Crystal & Symmetry & Functional & Interband ε2 (0.5 eV) & Interband ε2 (0.75 eV) & Interband ε2 (1 eV) & Interband ε2 (1.25 eV) & Interband ε2 (1.5 eV) & Interband ε2 (2 eV) \\
\hline
cubic MgCoRhAl & F-43m & r²SCAN & 30 & 29 & 28 & 31 & 30 & 24 \\